Calculated properties

Crystal & Space group & Functional & Result \\
\hline
Zn₆Cd₂SeTe₇ & Pmm2 & Stillinger-Weber (force field) & cell volume 462.3 Å³; number of formula units Z 1 \\
PbSbO₂I & I4mm & HSE06+D3 & cell volume (10 atoms) 202.6 Å³ \\
MoO₂ & R3m & vdW-DF-cx & cell volume (hexagonal axes, 9 atoms) 101.0 Å³; volume per atom 11.22 Å³ \\
tetragonal InTe & I4/mcm & DFT (PBEsol) & cell volume (Z = 8) 488.4 Å³ \\
LaAlH₆ & R3̄m & r2SCAN meta-GGA & cell volume (hexagonal axes, Z = 3) 231.8 Å³ \\
HfPdGe & P6̄m2 & DFT (PBEsol) & cell volume (3 atoms) 49.46 Å³ \\
rutile PbO₂ & - & r2SCAN meta-GGA & cell volume 84.60 Å³; number of formula units Z 2 \\
MnFe₆Co & P4/mmm & DFT (PBEsol) & cell volume 86.66 Å³; number of atoms in the cell 8 \\
KGdPd6 & P4/mmm & r2SCAN meta-GGA & cell volume 142.6 Å³; number of atoms in the cell 8; volume per atom 17.82 Å³ \\
C9H11NO3 & P1 & DFT-LDA & cell volume 197.3 Å³; number of formula units Z 1 \\
YTaO₄ & Cmc2₁ & r2SCAN meta-GGA & cell volume (Z = 4) 314.6 Å³; volume per atom 13.11 Å³ \\
Sn₃SiSe₈ & C2/m & DFT-LDA & cell volume 591.9 Å³; number of formula units Z 2 \\
Sn2TaSe6 & C2/m & r2SCAN+rVV10 & cell volume 466.9 Å³; number of formula units Z 2 \\
Nb₈Cd & I4/mmm & r2SCAN meta-GGA & cell volume 329.2 Å³; number of formula units Z 2; volume per atom 18.29 Å³ \\
GaIn₂N₃ & Amm2 & PET-MAD-S 1.6 (machine-learned potential) & cell volume 326.0 Å³; number of formula units Z 4 \\
C₈H₈HgN₄S₂ & Fdd2 & r2SCAN+rVV10 & cell volume (Z = 8) 2197 Å³ \\